DFT results

Formula & Space group & System & Functional & Result \\
\hline
Cl1 Na3 O4 Te1 & P-43m & - & PBEsol & softest optical mode frequency at q = 0 (negative if unstable) 87.78 cm-1; average high-frequency dielectric constant 2.909; polarization-averaged long-wavelength refractive index 1.706; birefringence Δn (n_e − n_o) 0.000 \\
KBaHgSb & F-43m & - & PET-MAD-S 1.6+D3(BJ) (machine-learned potential) & softest optical mode frequency at q = 0 (negative if unstable) 44.23 cm-1 \\
ordered Ba0.25Sr0.75O & Pm-3m & +2% biaxial strain in the (001) plane, other dimensions held & r2SCAN & softest optical mode frequency at q = 0 (negative if unstable) 71.80 cm-1 \\
Cd1 Li2 O4 Pb1 & P2/m & - & MACE-MPA-0 (machine-learned potential) & softest optical mode frequency at q = 0 (negative if unstable) -108.7 cm-1 \\